DFT results

Q: What does PET-OMat-S (machine-learned potential) give for Ag1 Au1 (R-3m, no. 166)?
A: The unit cell volume (hexagonal axes, Z = 6) is 214.2 Å³.

Task: estimate the GGA-PBEsol result for Bi1 Cu1 Zn1 (F-43m, no. 216).
Answer: volume of the conventional unit cell (Z = 4) 236.8 Å³

Task: estimate the GGA-PBE result for B1 Os2 Ta1 (Cmcm, no. 63).
Answer: cell volume (16 atoms) 207.5 Å³

Q: What does r²SCAN give for Ge3 Mg1 Pt4 Sr2 (P-4m2, no. 115)?
A: The conventional cell volume (10 atoms) is 199.5 Å³.

Task: estimate the r2SCAN+rVV10 result for Se5 Si1 V2 (R-3m, no. 166).
Answer: cell volume V (hexagonal axes, 24 atoms) 498.2 Å³ and volume per atom 20.76 Å³

Q: What does r²SCAN give for Fe3 Ga1 Mg2 (R-3m, no. 166)?
A: The unit-cell volume (hexagonal axes, Z = 3) is 268.3 Å³ and the volume per atom is 14.91 Å³.

Q: What does GGA-PBEsol give for Ag3In2Sn (P4/mmm)?
A: The cell volume V is 121.0 Å³, the number of atoms in the cell is 6 and the volume per atom is 20.17 Å³.

Q: What does DFT-LDA give for alpha-GeTe?
A: The unit cell volume (hexagonal axes) is 153.4 Å³ and the number of atoms in the cell is 6.

Q: What does GGA-PBE give for Cu1 Fe1 P1 (P-62m, no. 189)?
A: The unit cell volume is 108.0 Å³ and the number of atoms in the cell is 9.

Task: estimate the PET-MAD-S 1.6 (machine-learned potential) result for Ba1 Li1 P1 (P-6m2, no. 187).
Answer: unit cell volume 76.20 Å³ and number of atoms in the cell 3

Task: estimate the optB88-vdW result for Mn1 P1 S3 (C2/m, no. 12).
Answer: unit cell volume 409.5 Å³, number of formula units Z 4 and volume per atom 20.48 Å³

Q: What does r²SCAN give for Ni3 Si5 Zn1 (C2/c, no. 15)?
A: The unit cell volume (Z = 4) is 471.2 Å³ and the volume per atom is 13.09 Å³.

Q: What does r²SCAN give for BaSrIrH5 (P4/nmm)?
A: The unit cell volume (Z = 2) is 239.5 Å³ and the volume per atom is 14.97 Å³.

Q: What does HSE give for Ba2 O8 Sr1 V2 (R-3m, no. 166)?
A: The volume of the conventional unit cell (hexagonal axes) is 603.2 Å³, the number of atoms in the cell is 39 and the volume per atom is 15.47 Å³.

Task: estimate the HSE result for In3 Rh2 Sn1 (Fmm2, no. 42).
Answer: volume of the conventional unit cell (24 atoms) 472.1 Å³

Task: estimate the GGA-PBE result for Ag2 Cu1 In8 Ni1 (P422, no. 89).
Answer: cell volume V (12 atoms) 261.0 Å³ and volume per atom 21.75 Å³

Task: estimate the r²SCAN result for CsCuCl2 (I4/mcm).
Answer: conventional cell volume 529.4 Å³, number of atoms in the cell 16 and volume per atom 33.09 Å³

Q: What does SevenNet-0 (machine-learned potential) give for Ag1 Cd2 Ce1 (Fm-3m, no. 225)?
A: The cell volume V is 379.2 Å³, the number of formula units Z is 4 and the volume per atom is 23.70 Å³.

Task: estimate the r2SCAN+rVV10 result for C16H20O (P21).
Answer: unit-cell volume (Z = 2) 631.2 Å³

Q: What does GGA-PBE give for A-site-ordered spinel CuInCr₄S₈?
A: The volume of the unit cell (Z = 4) is 1036 Å³.

Task: estimate the r²SCAN result for Ba1 Sn3 Te4 (Pm-3m, no. 221).
Answer: unit-cell volume (8 atoms) 285.5 Å³ and volume per atom 35.69 Å³

Task: estimate the GGA-PBE result for Si2 Ta1 (I4/mmm, no. 139).
Answer: unit cell volume (Z = 2) 88.81 Å³

Task: estimate the r²SCAN result for Ba1 P1 Sc1 (P4/nmm, no. 129).
Answer: volume of the conventional unit cell (Z = 2) 193.8 Å³

Task: estimate the GGA-PBEsol result for Au3 Fe2 Ni3 (Pmmm, no. 47).
Answer: cell volume V 106.2 Å³ and number of formula units Z 1